compound & symmetry & case & theory & remark & result \\
\hline
tetragonal Na₂ZnSiS₄ & I-4, #82 & - & DD-r2SCANH with spin-orbit coupling & - & DD-r2SCANH minimum direct gap minus fundamental gap 0.00 eV \\
tetragonal ScTiCu₄Al₂ intermetallic & P4/mmm, #123 & - & r2SCAN meta-GGA & - & ρλ along the worst axis 17.6 ×10⁻¹⁶ Ω m² \\
hexagonal Pt₂ZrAl intermetallic & P6₃/mmc, #194 & - & r2SCAN meta-GGA & - & ρλ along the worst axis 20.7 ×10⁻¹⁶ Ω m² \\
monoclinic K₂Ni₂Si₂O₇ & C2/m, #12 & (1 0 0) surface plane & r2SCAN+U & - & E_vac − E_VBM 5.1 eV \\
Ag4Au3Ge & Immm & - & r2SCAN meta-GGA & - & nearest-neighbour bond length d(Ag–Au) 2.84 Å; nearest-neighbour bond length d(Ag–Ge) 2.84 Å \\
infinite-layer CaCuO₂ & - & W_Ca center, on 1 of 8 sublattice sites & MS-B86bl & - & N(E) within ~0.4 eV of EF 0.302 states/eV per atom \\
triclinic La₄Co₃MnO₁₂ (lanthanum cobalt manganese oxide) & P-1, #2 & (0 0 1) surface plane, top layer 2 O, then CoMn and, on the other side, top layer O, then La₂O & r2SCAN meta-GGA & - & mean specific surface energy 1.48 J m⁻²; directionally averaged mean tensile surface stress f 2.1 N/m \\
β-Si3N4 & P63/m & B on Si's site next to interstitial O & PBE0 & B_Si–O_i(+1) can rearrange into a lower defect; B_Si–O_i(0) can rearrange into a lower defect; B_Si–O_i can rearrange into a lower defect & charge-state transition level (+/0) referenced to the VBM 0.74 eV \\